Calculated properties

formula	symmetry	method	remark	total magnetic moment per formula unit [μ_B]
tetragonal Cu$_5$Pt$_4$Ni$_4$	#87	r²SCAN	-	4.0
hexagonal ZnPdBa	#194	DFT-LDA	-	0.00
trigonal SrBVO$_5$	#152	PBE+U	-	0.00
monoclinic Co$_2$CdMgLi$_4$N$_4$	#6	SOGGA	not the ground state	4.33